DFT results

Within r²SCAN+rVV10, Ag2ZnSiTe4 (I-42m, #121) is found to have a constant-volume heat capacity (Cv, 50 K) of 93.6 J/(mol K), a constant-volume heat capacity (Cv, 100 K) of 148.0 J/(mol K), a constant-volume heat capacity (Cv, 200 K) of 181.6 J/(mol K), a constant-volume heat capacity (Cv, 298 K) of 190.4 J/(mol K), a constant-volume heat capacity (Cv, 600 K) of 196.8 J/(mol K) and a constant-volume heat capacity (Cv, 1000 K) of 198.4 J/(mol K).
In the lab, FeCO3 (siderite, R-3c) shows a heat capacity of 19.6 cal/(mol K) (298 K). ferrous carbonate (FeCO3) (C2/c, #15) was studied in r²SCAN+U, where its constant-volume heat capacity (Cv, 50 K) equals 10.0 J/(mol K), its constant-volume heat capacity (Cv, 100 K) equals 34.0 J/(mol K), its constant-volume heat capacity (Cv, 200 K) equals 62.5 J/(mol K), its constant-volume heat capacity (Cv, 298 K) equals 78.0 J/(mol K), its constant-volume heat capacity (Cv, 600 K) equals 103.0 J/(mol K) and its constant-volume heat capacity (Cv, 1000 K) equals 115.0 J/(mol K).
Within DFT-r2SCAN, wurtz-stannite Cu2FeSiS4 is found to have a constant-volume heat capacity (Cv, 50 K) of 44.8 J/(mol K), a constant-volume heat capacity (Cv, 100 K) of 95.2 J/(mol K), a constant-volume heat capacity (Cv, 200 K) of 152.8 J/(mol K), a constant-volume heat capacity (Cv, 298 K) of 174.4 J/(mol K), a constant-volume heat capacity (Cv, 600 K) of 192.8 J/(mol K) and a constant-volume heat capacity (Cv, 1000 K) of 196.8 J/(mol K).
Al2SiSe (I-42d) was studied in DFT-r2SCAN, where its constant-volume heat capacity (Cv, 50 K) equals 19.2 J/(mol K), its constant-volume heat capacity (Cv, 100 K) equals 45.6 J/(mol K), its constant-volume heat capacity (Cv, 200 K) equals 75.2 J/(mol K), its constant-volume heat capacity (Cv, 298 K) equals 86.8 J/(mol K), its constant-volume heat capacity (Cv, 600 K) equals 96.0 J/(mol K) and its constant-volume heat capacity (Cv, 1000 K) equals 98.4 J/(mol K).
Within r²SCAN+U, CaMnSnO4 (Imma, #74) is found to have a constant-volume heat capacity (Cv, 50 K) of 19.6 J/(mol K), a constant-volume heat capacity (Cv, 100 K) of 57.4 J/(mol K), a constant-volume heat capacity (Cv, 200 K) of 112.7 J/(mol K), a constant-volume heat capacity (Cv, 298 K) of 139.3 J/(mol K), a constant-volume heat capacity (Cv, 600 K) of 164.5 J/(mol K) and a constant-volume heat capacity (Cv, 1000 K) of 170.8 J/(mol K).
Fe2Al3Si3 (P21/c) was studied in DFT-r2SCAN, where its constant-volume heat capacity (Cv, 50 K) equals 17.6 J/(mol K), its constant-volume heat capacity (Cv, 100 K) equals 68.8 J/(mol K), its constant-volume heat capacity (Cv, 200 K) equals 140.0 J/(mol K), its constant-volume heat capacity (Cv, 298 K) equals 168.0 J/(mol K), its constant-volume heat capacity (Cv, 600 K) equals 191.2 J/(mol K) and its constant-volume heat capacity (Cv, 1000 K) equals 196.0 J/(mol K).
Within DFT-r2SCAN, CsZnBP2O8 (P-1, #2) is found to have a constant-volume heat capacity (Cv, 50 K) of 51 J/(mol K), a constant-volume heat capacity (Cv, 100 K) of 94 J/(mol K), a constant-volume heat capacity (Cv, 200 K) of 156 J/(mol K), a constant-volume heat capacity (Cv, 298 K) of 202 J/(mol K), a constant-volume heat capacity (Cv, 600 K) of 274 J/(mol K) and a constant-volume heat capacity (Cv, 1000 K) of 303 J/(mol K).